Y3Au (space group Cmcm, #63); N12; unit cell volume (16 atoms) 442.2 Å³